DFT results

NaAgGa2Te4 [I-4] by DFT (PBEsol) → lowest q = 0 optical phonon frequency ν_opt (minus sign if imaginary) 20.64 1/cm
monoclinic SrNb2O6, V_Sr center by r2SCAN with HSE06 band edges → (+4/+3) defect level above the top of the valence band 0.32 eV, (+4/+3) defect level below the bottom of the conduction band 4.21 eV, (+3/+2) defect level above the top of the valence band 1.06 eV, (+3/+2) defect level below the bottom of the conduction band 3.48 eV, (+2/+1) defect level above the top of the valence band 1.24 eV, (+2/+1) defect level below the bottom of the conduction band 3.29 eV
ZrPt2Ga [P63/mmc] by PET-MAD-S 1.6 (machine-learned potential) → lowest q = 0 optical phonon frequency ν_opt (minus sign if imaginary) 61.22 1/cm
Y8Sn3Te4S [R-3m] by r2SCAN+rVV10 → D(EF) with spin-orbit interaction 0.27 per eV per atom
InAlSe3 [P61] by r2SCAN+rVV10 → average Bader charge of In 1.20 e, average Bader charge of Al 2.22 e, average Bader charge of Se -1.14 e
Ti3Pt3Ge2Si [Imm2] by optB88-vdW → calculated Eg (direct) 1.064 eV
Li2FeBr4 [Cmmm] by hybrid DFT (HSE06) → calculated largest gap near EF 3.739 eV, calculated HOMO-LUMO energy gap ΔEHL 3.739 eV, highest spin magnetic moment among all atomic sites 3.689 μ_B
GeTe2 [Fdd2], biaxially strained by +3% in the (001) plane by DFT (r2SCAN) → lowest q = 0 optical phonon frequency ν_opt (minus sign if imaginary) 10.51 1/cm
Ti3Ni2Rh [P2/m] by DFT (r2SCAN) → atomic volume 13.8 Å3/atom
SrPdAl6 [P4/mmm] by DFT (r2SCAN) → CIELAB lightness L* 79, CIE 1976 a* coordinate -2, colour coordinate b* -3, C* (CIELAB color) 4
Fe3B [I-42m] by OFR2 (remark: doubtful: it includes the strain energy of another functional's geometry) → enthalpy of formation -0.19 eV atom⁻¹
Ca6CuZn5 [Cmmm] by DFT (r2SCAN) → interband contribution to ε2 at 3 eV 7.0, interband contribution to ε2 at 5 eV 4.1
orthorhombic YMnO3 by r2SCAN+U → valence-band effective DOS at 300 K 1.2e+20 cm^-3, splitting between the top valence band and the next same-spin band 0.54 eV, energy offset to the valence-band maximum of the other spin channel 1.70 eV
Nb2FeGe2 [C2/m] by DFT (r2SCAN) → per-atom electron population of the occupied Ge(4p) states 2.9, centroid of the occupied Ge 4p PDOS (EF = 0) -4.14 eV
Y3RuZn2 [P4/mmm] by DFT (r2SCAN) → dNN(Y–Ru) 2.96 Å, dNN(Y–Zn) 3.06 Å
Ti3Al2 [R-3m] by DFT (r2SCAN) → interband contribution to ε2 at 0.5 eV 30, interband contribution to ε2 at 0.75 eV 27, interband contribution to ε2 at 1 eV 28, interband contribution to ε2 at 1.25 eV 29, interband contribution to ε2 at 1.5 eV 27, interband contribution to ε2 at 2 eV 21
HfZrO4 [Pc], (V_O–H_i) defect complex, alloy in an ordered configuration by hybrid DFT (HSE06) → binding energy Eb ((V_O–H_i) (q = +3) from V_O (q = +2) + H_i (q = +1), positive means attraction) -0.13 eV, binding energy Eb ((V_O–H_i) (q = -1) from V_O (q = 0) + H_i (q = -1), positive means attraction) 0.76 eV, binding energy Eb ((V_O–H_i) (q = -2) from V_O (q = -1) + H_i (q = -1), positive means attraction) 0.68 eV, binding energy Eb ((V_O–H_i) (q = -3) from V_O (q = -2) + H_i (q = -1), positive means attraction) 0.57 eV
KCoUSe3 [Cmcm] by r2SCAN+rVV10 shifted to the HSE06 gap → calculated absorption onset relative to the band gap 0.11 eV, E_onset (direct absorption, α = 10/μm) 1.94 eV, ideal PCE at 0.5 μm absorber thickness (direct transitions only) 25.1 %
NiSi64 [P-43m], (110) surface, terminated by 16 Si over 16 Si and 16 Si, from the bulk band edges by DFT (r2SCAN) → CBM depth below vacuum 4.75 eV
L12 TiRh3 by DFT (r2SCAN) → calculated energy band gap 0.00 eV; vs observed: band gap 0 eV (a metal, no gap)
CuNi3O4 [Cmmm] by GW (G0W0@HSE06) → quasiparticle weight at the valence band maximum 0.77, QP weight at the CBM 0.73
Ti2MnRh [Fm-3m] by DFT (r2SCAN) → Ti-3d N(EF) per eV per Ti atom 0.22, Mn-3d N(EF) per eV per Mn atom 0.20, Rh-4d N(EF) per eV per Rh atom 0.084
C6H4Ag2N4 [P2_1/c] by r2SCAN+rVV10 → bulk modulus K 45 GPa
AgTaS3 [Cmcm] by HSE06+SOC → thermoelectric power of the undoped crystal at 300 K with density-of-states scattering -46 μV K⁻¹, thermoelectric power of the undoped crystal at 600 K with density-of-states scattering 6 μV K⁻¹, thermoelectric power of the undoped crystal at 900 K with density-of-states scattering 27 μV K⁻¹